Calculated properties

r²SCAN gives La on Zr's site next to N on O's site in monoclinic ZrO2 (P21/c) a lowest calculated energy vs. the NN pair (charge -2, separation 3.88 Å) of -0.20 eV, a lowest calculated energy vs. the NN pair (charge -2, separation 4.05 Å) of -0.19 eV, a lowest calculated energy vs. the NN pair (charge -2, separation 4.27 Å) of -0.18 eV, a lowest calculated energy vs. the NN pair (charge -2, separation 4.4 Å) of -0.19 eV, a lowest calculated energy vs. the NN pair (charge -2, separation 4.47 Å) of -0.15 eV and a lowest calculated energy vs. the NN pair (charge -2, separation 4.52 Å) of -0.03 eV.